## TaRuPt4 (F-43m, No. 216)
HSE06 results
remark: another spin order may be lower
total spin moment per formula unit: 1.36 μB

## BaPt (Cmcm)
r2SCAN results
total spin moment: 0.00 μB/formula unit

## KNaMnH6 (P4/nmm, No. 129)
AM05 results
remark: another spin order may be lower
magnetic moment: 3.00 μB per formula unit

## Ce2Sb (I4/mmm, No. 139)
r2SCAN+rVV10 results
net magnetic moment: 0.14 μB per formula unit

## Zr2VFe3 (R-3m, No. 166)
LDA results
remark: doubtful: it relaxed to a cell whose proportions differ from the given one's by over 8%
total magnetic moment: 1.08 μB/formula unit

## AuInSn (F-43m, No. 216)
r2SCAN results
total spin moment: 0.00 μB/formula unit

## Sc3SiS2 (Immm, No. 71)
r2SCAN results
magnetic moment per formula unit: 0.00 μB

## Lu5Ni2In4 (Pbam, No. 55)
r2SCAN results
total spin moment: 0.00 μB/formula unit

## TiHO (Pmmn, No. 59)
rev-vdW-DF2 results
total magnetic moment per formula unit: 0.00 μB

## neptunium diantimonide (Cmce, No. 64)
r2SCAN+rVV10 results
total magnetic moment per formula unit: 0.00 μB

## CuZnMnSnSe4 (I-4, No. 82)
r2SCAN+rVV10 results
total magnetic moment: 0.00 μB per formula unit

## SrCuVF6 (P-31c, No. 163)
PBE+U results
remark: another spin order may be lower
net moment: 2.00 μB/formula unit